DFT results

* hexagonal hafnium iron silicide HfFeSi (space group #189): DFT-r2SCAN total magnetization per formula unit 0.00 Bohr magnetons
* hexagonal Ta₂Ti₃CN₄ (space group #187): BEEF-vdW total magnetization per formula unit 0.00 Bohr magnetons
* rhombohedral potassium silver antimonide K₃Ag₃Sb₂ (space group #166): DFT-r2SCAN total magnetization per formula unit 0.00 Bohr magnetons
* tetragonal scandium rhodium palladium boride Sc₂Rh₅PdB₂ (space group #123): DFT-r2SCAN total magnetization per formula unit 0.64 Bohr magnetons
* rhombohedral Mg₃Ni₅Pt intermetallic (space group #166): DFT-r2SCAN total magnetization per formula unit 1.79 Bohr magnetons
* orthorhombic Fe₂PtNi intermetallic (space group #47): DFT-PBEsol total magnetization per formula unit 6.41 Bohr magnetons
* monoclinic sodium nickel vanadium oxide Na₂Ni₃VO₈ (space group #7): PBE+U (remark: another spin order may be lower) total magnetization per formula unit 3.00 Bohr magnetons
* Zr6CO (space group R32): DFT-r2SCAN total magnetization per formula unit 0.00 Bohr magnetons
* tetragonal KBr₂Cl (space group #129): DFT-r2SCAN total magnetization per formula unit 0.00 Bohr magnetons
* SiO(SO4) (space group C2/c): DFT-PBE total magnetization per formula unit 0.00 Bohr magnetons
* monoclinic Y₃VO₅(OH)₃ (space group #11): r2SCAN+U total magnetization per formula unit 1.00 Bohr magnetons
* trigonal hafnium manganese chromium oxide HfMnCrO₆ (space group #149): DFT-r2SCAN (remark: another spin order may be lower) total magnetization per formula unit 5.00 Bohr magnetons
* rhombohedral magnesium nickel oxide MgNiO₂ (space group #166): DFT (LDA) (remark: other calculations of this phase find no net moment) total magnetization per formula unit 2.0 Bohr magnetons
* monoclinic GaB₄As₅ (space group #5): r2SCAN+rVV10 total magnetization per formula unit 0.00 Bohr magnetons
* monoclinic Co₈Si₃Ge (space group #6): DFT-r2SCAN (remark: another spin order may be lower) total magnetization per formula unit 6.22 Bohr magnetons
* orthorhombic cesium silver aluminum antimonide Cs₂AgAlSb₂ (space group #72): r2SCAN+rVV10 total magnetization per formula unit 0.00 Bohr magnetons
* tetragonal dysprosium cobalt germanide DyCo₂Ge₂ (space group #139): DFT-PBEsol (remark: other calculations of this phase find no net moment) total magnetization per formula unit 4.91 Bohr magnetons
* monoclinic Hg₂CdTeSeS (space group #9): DFT-r2SCAN total magnetization per formula unit 0.00 Bohr magnetons
* orthorhombic NiGeP₂ (space group #71): DFT-PBE total magnetization per formula unit 0.00 Bohr magnetons
* CoAgAl (space group P3m1): DFT-r2SCAN (remark: another spin order may be lower) total magnetization per formula unit 1.80 Bohr magnetons
* LuFeBC (space group P4mm): DFT-PBEsol (remark: another spin order may be lower) total magnetization per formula unit 1.44 Bohr magnetons
* tetragonal Mo₂SiO₅ (space group #141): DFT-HSE06 total magnetization per formula unit 0.00 Bohr magnetons
* Li2MnSnCl6 (space group R3): r2SCAN+U total magnetization per formula unit 0.00 Bohr magnetons
* cubic HfV₂₆ intermetallic (space group #229): DFT-r2SCAN total magnetization per formula unit 0.00 Bohr magnetons
* Ba2UNiO6 (space group Fm-3m): PBEsol+U total magnetization per formula unit 2.0 Bohr magnetons
* orthorhombic strontium phosphide Sr₃P₄ (space group #43): DFT-r2SCAN total magnetization per formula unit 0.00 Bohr magnetons
* orthorhombic indium zirconium nitride InZr₆N₄ (space group #63): DFT-r2SCAN total magnetization per formula unit 0.00 Bohr magnetons
* tetragonal Co₄Ir₃ intermetallic (space group #139): DFT-r2SCAN total magnetization per formula unit 0.00 Bohr magnetons
* monoclinic iron gallium boride Fe₃GaB (space group #12): DFT-r2SCAN total magnetization per formula unit 0.00 Bohr magnetons
* rhombohedral CaNi₇Al₈ intermetallic (space group #160): DFT-r2SCAN total magnetization per formula unit 0.00 Bohr magnetons
* tetragonal chromium ruthenium palladium nitride Cr₆RuPdN₂ (space group #123): DFT-PBE (remark: another spin order may be lower) total magnetization per formula unit 4.33 Bohr magnetons
* Fe2Ni7 (space group P-31m): DFT-PBEsol total magnetization per formula unit 9.65 Bohr magnetons